Simulation summary

orthorhombic ReFeB₂ (space group Amm2)
functional: SevenNet-l3i5 (machine-learned potential)
lowest zone-centre optic mode frequency (negative when imaginary): 104.4 1/cm